DFT (r2SCAN) run on VNi2Ga–6H-SiC(0001) interface finished: interfacial energy = 1.52 J m-2
the relaxation of a second structure type (r2SCAN+rVV10) run on chalcopyrite ZnGeP2 finished: DFT band gap change on transformation to the α-NaFeO2-type structure = -1.38 eV, volume difference of the α-NaFeO2-type polymorph relative to the original structure = -17.0 %